Hg1 K2 Sn1 Te4 (I-42m)
functional: vdW-DF3-opt1
unit cell volume: 527.4 Å³
number of atoms in the cell: 16

La$_{10}$Y$_9$S$_{27}$ (C2/m)
functional: DFT-r2SCAN
unit cell volume (92 atoms): 2210 Å³

Y$_2$Cr$_3$S$_{12}$ (P-1)
functional: DFT-r2SCAN
volume of the conventional unit cell: 352.4 Å³
number of formula units Z: 1

Ba2Nb2O7 (Cmc21)
functional: DFT-r2SCAN
cell volume: 659.6 Å³
number of formula units Z: 4
volume per atom: 14.99 Å³

Tl$_2$FeCl$_3$F (Immm)
functional: r2SCAN+U+rVV10
unit cell volume (Z = 2): 331.8 Å³
volume per atom: 23.70 Å³

zircon-type dysprosium orthovanadate
functional: DFT (LDA)
cell volume: 305.3 Å³
number of atoms in the cell: 24

ZnTiN2 (Cm)
functional: r2SCAN+rVV10
volume of the conventional unit cell: 380.5 Å³
number of formula units Z: 8

zinc diselenide (ZnSe$_2$) (P-3m1)
functional: revPBE+D3(BJ)
unit cell volume: 57.34 Å³
number of formula units Z: 1

ZrNiGe2Si2 (F222)
functional: DFT-PBE
volume of the unit cell (24 atoms): 381.6 Å³

In$_5$AlP$_2$As$_4$ (P4mm)
functional: PET-OMat-S (machine-learned potential)
volume of the conventional unit cell: 272.6 Å³
number of formula units Z: 1

AgZnAsO$_4$ (I-4)
functional: DFT-HSE06
volume of the unit cell: 213.3 Å³
number of formula units Z: 2
volume per atom: 15.24 Å³

β-NaFeO2-type magnesium silicon nitride
functional: CHGNet 0.3.0 (machine-learned potential)
volume of the unit cell (Z = 4): 174.1 Å³
volume per atom: 10.88 Å³

Ba$_3$CaZr$_4$O$_{12}$ (P-42m)
functional: SevenNet-l3i5+D3(BJ) (machine-learned potential)
cell volume V: 293.9 Å³
number of formula units Z: 1

NbCo$_2$Al (P4/mmm)
functional: DFT (LDA)
cell volume: 48.92 Å³
number of formula units Z: 1

PrZn$_3$WN$_5$ (Pna2$_1$)
functional: DFT-r2SCAN
cell volume V: 546.8 Å³
number of atoms in the cell: 40

Mg$_2$PdIn (P4/mmm)
functional: r2SCAN+rVV10
unit cell volume (4 atoms): 73.28 Å³

GaMo$_4$Te$_4$S$_4$ (F-43m)
functional: DFT-r2SCAN
cell volume V: 1211 Å³
number of atoms in the cell: 52
volume per atom: 23.28 Å³

SnNb$_2$CCl$_2$ (P-3m1)
functional: DFT-PBEsol
unit cell volume: 230.2 Å³
number of formula units Z: 2
volume per atom: 19.18 Å³

strontium nitride iodide (Sr$_2$NI) (R-3m)
functional: SevenNet-0 (machine-learned potential)
unit cell volume (hexagonal axes): 330.7 Å³
number of formula units Z: 3

C$_{10}$H$_7$BrN$_2$O$_2$ (P-1)
functional: r2SCAN+rVV10
volume of the unit cell: 466.0 Å³
number of atoms in the cell: 44

GeSc$_2$SeTe$_3$ (Imm2)
functional: DFT (LDA)
unit-cell volume: 359.6 Å³
number of formula units Z: 2

B$_7$NP$_6$ (R3m)
functional: DFT-r2SCAN
unit cell volume (hexagonal axes, Z = 3): 456.3 Å³

GdCu$_8$Mg$_3$Si$_4$PTe$_3$Se$_{12}$ (Pm)
functional: HSEsol
volume of the unit cell: 726.7 Å³
number of atoms in the cell: 32

AgGa(SO4)2 (C2/m)
functional: r2SCANh
cell volume (Z = 2): 295.4 Å³
volume per atom: 12.31 Å³